Calculations on Cs4 F9 K1 O3 Ti1 W1 in Pm, No. 6 with r²SCAN yield a cell volume (19 atoms) of 378.3 Å³ and a volume per atom of 19.91 Å³.
Calculations on Cs2 Ge1 S3 in C2/m, No. 12 with r²SCAN yield a cell volume of 834.1 Å³, a number of atoms in the cell of 24 and a volume per atom of 34.75 Å³.
Calculations on K1 Sb1 Zn1 in P-6m2, No. 187 with r²SCAN yield a cell volume (Z = 1) of 94.68 Å³ and a volume per atom of 31.56 Å³.
Calculations on In1 Na1 Sn2 in C2221, No. 20 with r²SCAN yield a cell volume (Z = 4) of 484.3 Å³.
Calculations on silicon ditelluride in I4/mcm, No. 140 with rev-vdW-DF2 yield a cell volume of 436.3 Å³ and a number of formula units Z of 4.
Calculations on In1 S1 Sb3 Se1 Te4 in Pm, No. 6 with r2SCAN+D3(BJ) yield a cell volume of 301.8 Å³ and a number of atoms in the cell of 10.
With HSE, we obtain for O5 Pb1 Th2 in P4/nmm, No. 129 a cell volume (16 atoms) of 263.0 Å³.
With GGA-PBEsol, we obtain for SnMgSe2 in Pmc21 a cell volume (8 atoms) of 238.5 Å³.
With r²SCAN, we obtain for Bi1 In15 O40 Pb8 in Cm, No. 8 a cell volume of 1940 Å³, a number of atoms in the cell of 128 and a volume per atom of 15.16 Å³.
Calculations on Pb3 S3 Se1 Zn1 in R3m, No. 160 with r2SCAN+rVV10+SOC yield a cell volume (hexagonal axes, 24 atoms) of 597.3 Å³.
With GGA-PBEsol, we obtain for RuCuAl2 in Cmmm a cell volume of 208.0 Å³ and a number of formula units Z of 4.
With B3LYP, we obtain for Cu8HfSi3S12 in P1 a cell volume of 466.6 Å³ and a number of formula units Z of 1.
Calculations on ZrTi2H4 in Fd-3m with r²SCAN yield a cell volume (56 atoms) of 536.5 Å³.
Calculations on InAl3BAs5 in R3m with mBEEF yield a cell volume (hexagonal axes, 30 atoms) of 662.8 Å³.
Calculations on ZrAuAg4 in P6/mmm with r2SCAN+SOC yield a cell volume of 108.8 Å³ and a number of atoms in the cell of 6.
With GGA-PBE, we obtain for Al2 C1 Th1 in P63/mmc, No. 194 a cell volume of 154.2 Å³ and a number of formula units Z of 2.
With HSE, we obtain for Ge1 Pt4 Sc2 Si1 in Amm2, No. 38 a cell volume of 258.5 Å³ and a number of atoms in the cell of 16.
With GGA-PBEsol, we obtain for Mg1 N5 Sc2 Zr2 in I4/mmm, No. 139 a cell volume (Z = 2) of 225.4 Å³ and a volume per atom of 11.27 Å³.
With r2SCAN+D3(BJ), we obtain for TlSbS3 in Cmc21 a cell volume of 485.3 Å³ and a number of atoms in the cell of 20.
With r2SCAN+rVV10, we obtain for B2 nitinol a cell volume (Z = 1) of 26.45 Å³ and a volume per atom of 13.22 Å³.
With HSE, we obtain for Ti3Fe2Zn in P4/mmm a cell volume (Z = 1) of 80.78 Å³ and a volume per atom of 13.46 Å³.
With r2SCAN+rVV10, we obtain for Cs2 H4 Sr1 in I4/mmm, No. 139 a cell volume (Z = 2) of 357.4 Å³.
With r2SCAN+rVV10, we obtain for Ni1 Y1 Zn4 in F-43m, No. 216 a cell volume (24 atoms) of 371.7 Å³ and a volume per atom of 15.49 Å³.
Calculations on Hf1 Ta2 W3 in Cmm2, No. 35 with PET-OMAD-S (machine-learned potential) yield a cell volume of 204.7 Å³ and a number of formula units Z of 2.